Simulation summary

nickel gallium chromium oxide (NiGa2CrO6) in C2/c, no. 15 was studied in r²SCAN+U, where its volume equals 10 Å³/atom.
Ca(NH3)(H5BN)2 in P21/c, no. 14 was studied in r²SCAN with spin–orbit coupling, where its valence spin splitting equals 0.00 meV, its valence spin splitting coefficient α equals 0.00 eV Å, its conduction spin splitting equals 0.00 meV and its conduction spin splitting coefficient α equals 0.00 eV Å.
Within HSE06 with spin–orbit coupling, In0.1875Al0.125Ga0.6875N/Ga0.8125Al0.1875N, strained to ZnO (0001) is found to have an electron barrier from the first layer into the second of 0.490 eV, a calculated first layer's gap of 2.722 eV and a calculated second layer's gap of 3.342 eV.
Within r²SCAN, strontium copper phosphide (SrCu5P3) in Cmcm, no. 63 is found to have a permittivity at 633 nm (ε1) of 6.4 and a permittivity at 633 nm (ε2) of 9.6.
Within r²SCAN+rVV10, C14H13N3O7Zn in P-1, no. 2 is found to have a volume of 10 Å³/atom.
amorphous Si0.53Al0.19Ba0.18Ca0.1O1.222N0.268 was studied in r²SCAN+rVV10 (remark: a learned potential made the glass), where its density equals 3.367 g/cm³, its Young's modulus equals 77.6 GPa, its mean coordination of the cations equals 4.88, its mean bond length equals 2.121 Å and its formation energy equals -2.79 eV/atom.
Within r²SCAN, strontium niobium oxide (SrNb6O16) in Amm2, no. 38 is found to have a volume of 13 Å³/atom.
Within PBEsol, lutetium zirconium nitride (LuZr2N3) in I4/mmm, no. 139 is found to have a volume of 12 Å³/atom.
Within r²SCAN with the coupling to phonons, Nb8In intermetallic in I4/mmm, no. 139 is found to have a Sommerfeld coefficient γ in r2SCAN, with any correction for spin-orbit coupling of 42.68 mJ/(mol K²).
Within MS-B86bl, Hf3ZrO2Te2 in P3m1 (on the lattice of Hf3ZrC2Te2) is found to have a density of states within about 0.2 eV of the Fermi level of 0.538 states/eV per atom.
Within HSE06, Rb2Zn(H2P2O7)2·2H2O in P-1, no. 2 is found to have an electronic permittivity of 2.27, a refractive index of 1.51, a birefringence of 0.033, a reflectance below the gap of 0.041 and an electronic polarisability of 26.3 Å³ per formula unit.
Within r²SCAN, lithium silver hydride (LiAg4H5) in I4/m, no. 87 (fixed LiAg4F5 cell) is found to have a lowest optical phonon at the zone centre (negative if imaginary) of -600.9 cm⁻¹.
Within r²SCAN+rVV10, cesium magnesium indium arsenide (CsMgInAs2) in C2/m, no. 12 is found to have an electrons per atom (filled shells, Cs 5p) of 6.0, a band centre from the valence band top (filled shells, Cs 5p) of -8.87 eV, an electrons per atom (filled shells, In 5s) of 1.1, a band centre from the valence band top (filled shells, In 5s) of -5.67 eV, an electrons per atom (filled shells, In 5p) of 1.8 and an electrons per atom (filled shells, As 4s) of 1.7.
Ca3EuSb2O in I4mm, no. 107 was studied in r²SCAN+rVV10, where its calculated band gap equals 0.0 eV.
Within r²SCAN, Ni2RhPt9 intermetallic in P4/mmm, no. 123 is found to have a magnetisation of 0.39 T and a spin polarisation at Fermi level of -38 %.
Within r²SCAN, seligmannite (PbCuAsS3) is found to have a density of 5.28 g/cm³, an energy above competing phases of 7 meV/atom and a cohesive energy of 3.48 eV/atom. In experiments on it, the density is 5.44 g/cm³ (seligmannite).